With TM, we obtain for HfCu2 (No. 191) a unit cell volume of 43.54 Å³ and a number of formula units Z of 1.
With LDA, we obtain for breithauptite (NiSb) a unit cell volume of 66.33 Å³ and a number of atoms in the cell of 4.
With MACE-MPA-0 (machine-learned potential), we obtain for Sn2PbSi (No. 12) a unit cell volume (Z = 4) of 520.2 Å³.
With GGA-PBEsol, we obtain for GeTiO4 (No. 65) a unit cell volume (12 atoms) of 119.1 Å³ and a volume per atom of 9.929 Å³.
Calculations on Na2PtBr6 (R-3) with LDA yield a unit cell volume (hexagonal axes) of 685.9 Å³, a number of atoms in the cell of 27 and a volume per atom of 25.40 Å³.
With GGA-PBEsol, we obtain for sphalerite ZnTe a unit cell volume (8 atoms) of 221.9 Å³.
With PET-OMat-S (machine-learned potential), we obtain for MnPd4Pt (No. 12) (remark: not the ground state) a unit cell volume (12 atoms) of 181.8 Å³ and a volume per atom of 15.15 Å³.
With r2SCAN+U, we obtain for Ba3Fe3Ge2NbO14 (P321) a unit cell volume (23 atoms) of 344.3 Å³ and a volume per atom of 14.97 Å³.
Calculations on rock-salt HfN (No. 225) with r²SCAN yield a unit cell volume of 92.68 Å³ and a number of atoms in the cell of 8.
Calculations on CrGa2 (No. 191) with OFR2 yield a unit cell volume (Z = 1) of 44.52 Å³.
With r2SCAN+SOC, we obtain for Ir2Ru (No. 71) a unit cell volume of 83.85 Å³ and a number of atoms in the cell of 6.
With HSE, we obtain for Bi5SiS4 (No. 87) a unit cell volume (20 atoms) of 523.0 Å³ and a volume per atom of 26.15 Å³.